r2SCAN+rVV10 run on Ia-3 Gd2O3(110) on R3m RbIO3(11-20) finished: W_sep = 0.92 J/m^2, minimum interfacial distance = 2.10 Å, dipole potential step across the interface = -0.90 eV
r2SCAN+rVV10 run on Pm-3m NiAl(110) on F-43m CdSe(110) (remark: this method failed a lab check: work of separation) finished: W_sep = 1.03 J/m^2
r2SCAN+rVV10 run on double-layer PtI2 finished: work of separation W_sep = 0.365 J/m^2, tangential stiffness = 26.4 GPa/nm, interlayer gap measured between outermost atom centers = 0.489 Å
r2SCAN+rVV10 run on AuBr (001)/cubic CdS (100) interface finished: W_sep = 0.33 J/m^2, minimum interfacial distance = 3.16 Å, dipole potential step across the interface = -0.64 eV
r2SCAN+rVV10 run on TiC (100)/Ca2PI (10-14) interface (remark: this method failed a lab check: work of separation) finished: W_sep = 0.937 J/m^2
r2SCAN+rVV10 run on SrMg2Sb2 (10-11)/rhombohedral CuAlO2 (11-20) interface, coincidence cell 2 finished: W_sep = 1.10 J/m^2, minimum interfacial distance = 2.03 Å, dipole potential step across the interface = -0.0936 eV
r2SCAN+rVV10 run on ZrGe (110)/ScGe2 (010) interface finished: W_sep = 2.45 J/m^2, minimum interfacial distance = 2.54 Å, Φ(ZrGe) − Φ(ScGe2) = -1.44 eV
r2SCAN+rVV10 run on SrF2 (111)/InSe (0001) (P-6m2) interface finished: W_sep = 0.303 J/m^2, minimum interfacial distance = 3.47 Å, dipole potential step across the interface = 0.0177 eV